With HSE06+SOC, we obtain for conduction-band electrons in RhSbO4 [I41md] a S at carrier concentration 1e+18 cm⁻³ and T = 900 K of -532 μV K⁻¹, a S at carrier concentration 1e+19 cm⁻³ and T = 900 K of -335 μV K⁻¹ and a S at carrier concentration 1e+20 cm⁻³ and T = 900 K of -155 μV K⁻¹.